Calculated properties

formula & space group & system & functional & remark & result \\
\hline
V₁₆FeO₄₁ & Pmm2 & - & r²SCAN+U+rVV10 & - & Fe 3d orbital occupancy per atom 5.8; occupied Fe 3d band centre relative to the VBM -5.77 eV; V 3d orbital occupancy per atom 2.9; occupied V 3d band centre relative to the VBM -5.01 eV; O 2p orbital occupancy per atom 4.7; occupied O 2p band centre relative to the VBM -4.17 eV \\
Ag₆SiO₈Se & I4₁/amd & - & r²SCAN with spin–orbit coupling & The undoped crystal's own electrons and holes change the coefficient by 10 μV/K or more up to 10²⁰ per cm³ at 300 K, up to 10²⁰ at 600 K and up to 10²¹ at 900 K, and the second set's often at heavier doping and lower temperature too. Those values, of which some even have their sign reversed, hang on the gap, and on giving electrons and holes the same relaxation time. r2SCAN can close a real gap. HSE06 gives these bands a gap of 0.81 eV & Seebeck coefficient at zero doping and T = 300 K -49 uV/K; Seebeck coefficient at zero doping and T = 600 K -58 uV/K; Seebeck coefficient at zero doping and T = 900 K -80 uV/K \\
SnIn₂O₅ & Cmcm & vacancy on the indium sublattice & r²SCAN with HSE06 band edges & further charges may be stable & unpaired electron count at charge +2 1; unpaired electron count at charge +1 2; unpaired electron count at charge 0 1; unpaired electron count at charge -2 1; unpaired electron count at charge -3 0.00 \\
AlGa₂In₃P₆ & C222 & - & WC & - & mean atomic volume 23.1 Å^3/atom \\